Calculations on Sc2HfRu3 [P-3m1] with DFT (r2SCAN) yield a reflectance at a wavelength of 450 nm of 41 %, a reflectance at a wavelength of 550 nm of 46 %, a reflectance at a wavelength of 633 nm of 42 % and a reflectance at a wavelength of 650 nm of 40 %.
Calculations on SrPtTeO6 [P312] ((0001) plane strained biaxially by -4.5%) with DFT-PBEsol yield a low-frequency dielectric constant of 9.
With DFT (r2SCAN), we obtain for Pb2(BO3)Br [P321] (temperature: 300 K) a median heat-carrier speed of 1.4 km/s.
With DFT (r2SCAN), we obtain for EuLuF5 [C2/c] a saturation magnetic polarisation J_s of 0.88 T.
With DFT (r2SCAN), we obtain for RbPd4S2 [Cmmm] (remark: the magnetic order is undecided) a site magnetic moment (max.) of 0.05 Bohr magnetons, a saturation magnetic polarisation J_s of 0.02 T, a spin polarization ratio at the Fermi energy (absolute value) of 8 % and an energy advantage of parallel spin alignment over the best alternative arrangement of 0.0 meV per magnetic atom.
Calculations on Li2Mn3GaO8 [C2/m] with r2SCAN+U yield a C11 of 259 GPa, a C12 of 81.4 GPa, a C13 of 77.3 GPa, a C22 of 282 GPa, a C23 of 62.9 GPa and a C33 of 248 GPa.
With DFT (r2SCAN), we obtain for CaTaGe3 [P6_3/mmc] an occupation n_5d per Ta atom of 4.2, a centre of gravity of the occupied Ta 5d states with respect to the Fermi energy of -2.67 eV, an occupation n_4s per Ge atom of 1.4, a centre of gravity of the occupied Ge 4s states with respect to the Fermi energy of -8.94 eV, an occupation n_4p per Ge atom of 3.1 and a centre of gravity of the occupied Ge 4p states with respect to the Fermi energy of -3.16 eV.
Calculations on Mo12NiSi3 [Pmmm] with DFT (r2SCAN) yield an ε′(633 nm) of 2.4 and an imaginary part of the dielectric constant at a wavelength of 633 nm of 36.
Calculations on a neutral I vacancy (5-fold site) in alpha-Cs2CdI4 [P21/m] (28-atom cell) with DFT-PBEsol (remark: doubtful: the moment doesn't fit the electron count, so bands are partly filled on this k-mesh) yield a net μ_spin per cell of 0.752 Bohr magnetons and a maximum site-projected spin moment of 0.196 Bohr magnetons.
With DFT (r2SCAN), we obtain for K3Sc3TcO8 [R-3m] an electron DOS mass m_de of 4.7 mₑ, an effective density of states in the conduction band at room temperature of 2.5e+20 cm^-3, a gap to the next-higher conduction band in the same spin channel of 0.10 eV, a hole effective mass of 3.5 mₑ, a valence-band density-of-states effective mass of 4.7 mₑ and a N_V (300 K) of 2.6e+20 cm^-3.
With HSE06 + SOC, we obtain for CdInSbS [R3m] a Seebeck coefficient at zero doping and 300 K with 1/τ(E) ∝ DOS(E) of -115 μV/K, a Seebeck coefficient at zero doping and 600 K with 1/τ(E) ∝ DOS(E) of -79 μV/K and a Seebeck coefficient at zero doping and 900 K with 1/τ(E) ∝ DOS(E) of -70 μV/K.
With hybrid DFT (HSE06), we obtain for an iron atom occupying a zirconium lattice site (Fe_{Zr}) (site 1 of 4) in Zr5Te6 [P-3m1] (on 1 of 15 sublattice sites) a net μ_spin per cell of 2.417 Bohr magnetons and a maximum site-projected spin moment of 3.015 Bohr magnetons.
Calculations on C14H8CuF4N4O4 [P-1] with r2SCAN+rVV10 yield a hole effective mass m_h* at 2° to the [110] axis of 3.8 mₑ and a hole effective mass at 11° from the c* axis of 46 mₑ.
With hybrid DFT (HSE06), we obtain for Mg2ZnO3 [C2/m] a calculated energy gap of 5.0 eV.
With DFT (r2SCAN), we obtain for the HoHSe (0001) surface [P-6m2] (terminated by a half layer of Se, with HoH beneath) an outward displacement of the outermost Se atoms relative to the slab centre of -0.10 Å.
With DFT (r2SCAN), we obtain for SrCaTiO4 [I4mm] (remark: signs depend on the cell's orientation) a NLO coefficient d31 of -1.17 pm/V and a NLO coefficient d33 of -0.52 pm/V.
Calculations on CaGa2Se2S2 [Cccm] with DFT (r2SCAN) yield an energy above the convex hull of 27 meV/atom, a cohesive energy of the solid of 3.90 eV atom⁻¹ and a density of 3.98 g cm⁻³.
With DFT (r2SCAN), we obtain for langasite-type La3Zn3Ge2SbO14 an energy above the convex hull of 3 meV/atom, a cohesive energy of the solid of 5.32 eV atom⁻¹, a density of 5.83 g cm⁻³ and a SOC-corrected formation energy of -2.440 eV atom⁻¹.
Calculations on a stack of two ZrGeTe monolayers with r2SCAN+rVV10 yield an interlayer normal stiffness of 40.7 GPa/nm, an interfacial shear stiffness of 45.3 GPa/nm and an interlayer distance between facing atomic planes of 2.869 Å.
With r2SCAN+rVV10, we obtain for Pnma YScO3 (001) covered by Fm-3m Au (110) (remark: this method failed a lab check: work of separation) a W_sep of 1.17 J m-2.
Calculations on BaCeCo2O6 [P4/mmm] (at 6 GPa) with DFT (r2SCAN) yield a magnetic moment of 0.0 Bohr magnetons per atom.
With PET-OMat-S (machine-learned potential), we obtain for FeAuBi3 [P21/m] a Hill shear modulus of 14.90 GPa, an E_VRH of 40.44 GPa, a ν (Hill average) of 0.356, a polycrystalline longitudinal sound velocity of 2.424 km/s, an aggregate shear-wave velocity V_S of 1.145 km/s and a Debye temperature from elastic wave velocities of 130.0 K.
With PBEsol+SOC, we obtain for VNi2Ge [I4/mmm] a magnetic moment of 0.2 Bohr magnetons per atom.
Calculations on LaZnPO [R-3m] with PET-OMat-S (machine-learned potential) yield a lowest zone-center optical phonon frequency (negative if imaginary) of 75.14 cm-1, a directionally averaged lattice thermal conductivity κ_L at room temperature of 5.979 W/(m·K), a phonon thermal conductivity perpendicular to the c-axis at room temperature of 7.107 W/(m·K), a c-axis phonon thermal conductivity κ_ph at room temperature of 3.723 W/(m·K) and a mean phonon thermal conductivity κ_ph at room temperature, excluding phonon-isotope scattering of 6.059 W/(m·K).
With DFT (r2SCAN), we obtain for PdAg4Au4 [I4/mmm] a N(E_F) including spin-orbit coupling of 0.25 per eV per atom.
Calculations on C23H14O [P-1] with r2SCAN + SOC yield a spin-splitting energy ΔE (VB) of 0.00 meV, a valence-band spin-splitting coefficient α of 0.00 eV Å, a conduction-band spin splitting of 0.00 meV and a conduction-band spin-splitting constant α of 0.00 eV Å.
With r2SCAN+U, we obtain for Lu2NiO3(O2) [C2/m] a magnetic moment of 0.0 Bohr magnetons per atom.
Calculations on Na2SrV4O12 [P4/nbm] (temperature: 300 K) with DFT (r2SCAN) yield a cubic anharmonic force as a percentage of the harmonic force at classical thermal displacements of 15, a Γ_4ph as a percentage of Γ_total for heat-carrying phonons of 21 and a coherence contribution to lattice thermal conductivity in percent of 27.
Calculations on LaFeGa6 [P4/mmm] with DFT (r2SCAN) (remark: metallic, and in good metals electrons carry most of the heat) yield a Pugh's ratio B/G of 2.82, a longitudinal sound velocity of 4.23 km/s, a v_t of 2.07 km/s, a mean sound velocity v_m of 2.33 km/s, a Debye temperature T_D of 262 K and a minimum lattice thermal conductivity of 0.67 W/(m·K).
Calculations on MgGa2Te2Se2 [C2] with r2SCAN and r2SCAN+rVV10 yield a maximum Pockels coefficient r_max of 4.77 pm/V, a (n³r)_max of 87.2 pm/V and a maximum electro-optic figure of merit n³r/ε (ε along the field) of 9.13 pm/V.
Calculations on Ag2Cu3F8 [P-1] with r2SCAN+U yield a saturation magnetic polarisation J_s of 0.20 T.
Calculations on the Fd-3m C (100)/R-3m NaInS2 (10-14) interface with r2SCAN+rVV10 with HSE06 band edges yield a barrier height for holes going from C to NaInS2 of 1.61 eV and a barrier height for electrons going from NaInS2 to C of 4.11 eV.